At the HSE06 with spin-orbit coupling level, monoclinic GaH₂P₃O₁₀·2H₂O (space group No. 13) shows a HSE06 VBM valley splitting of 0.000 meV.